* Hf3Ta2 (P3m1): PET-OMAD-S (machine-learned potential) volume of the conventional unit cell (10 atoms) 200.0 Å³